Calculated properties

r²SCAN predicts that α′-digallium trisulfide (#9) has a NN Ga–S separation of 2.20 angstrom.
r2SCAN+U gives RbUCl₆ (#166) a NN U–Cl separation of 2.53 angstrom and a NN Rb–Cl separation of 3.68 angstrom.
r²SCAN gives Y5Pt2Ge5 (C2/m) a NN Pt–Ge separation of 2.53 angstrom, a Ge–Ge nearest-neighbor distance of 2.83 angstrom, a NN Y–Ge separation of 2.93 angstrom and a NN Y–Pt separation of 3.00 angstrom.
r²SCAN gives V₄W₅Mo₄ (#12) a V–V nearest-neighbor distance of 2.63 angstrom, a NN V–Mo separation of 2.65 angstrom, a NN W–Mo separation of 2.65 angstrom and a NN V–W separation of 2.66 angstrom.
r2SCAN+U+rVV10 predicts that NaPb₂MnCl₈ (#10) has a NN Mn–Cl separation of 2.45 angstrom, a NN Na–Cl separation of 2.73 angstrom and a NN Pb–Cl separation of 2.78 angstrom.
r²SCAN gives BaAg3F12 (R-3c) a NN Ag–F separation of 1.90 angstrom and a NN Ba–F separation of 2.76 angstrom.
r²SCAN predicts that NiPt₃ (#25) has a NN Ni–Pt separation of 2.67 angstrom and a Pt–Pt nearest-neighbor distance of 2.69 angstrom.
r²SCAN gives TiW₈ (#139) a W–W nearest-neighbor distance of 2.71 angstrom and a NN Ti–W separation of 2.76 angstrom.
r²SCAN predicts that TmPaN2Se (I4mm) has a NN Pa–N separation of 2.17 angstrom, a NN Tm–N separation of 2.25 angstrom and a NN Tm–Se separation of 3.34 angstrom.
r²SCAN predicts that VRuPt₃ (#12) has a NN V–Ru separation of 2.58 angstrom, a NN V–Pt separation of 2.60 angstrom, a Pt–Pt nearest-neighbor distance of 2.66 angstrom and a NN Ru–Pt separation of 2.67 angstrom.
r²SCAN gives Sc₄CCl₅ (#12) a NN Sc–C separation of 2.20 angstrom and a NN Sc–Cl separation of 2.54 angstrom.
r2SCAN+U gives KCrP₂O₇ (#14) a NN P–O separation of 1.49 angstrom, a NN Cr–O separation of 1.93 angstrom and a NN K–O separation of 2.73 angstrom.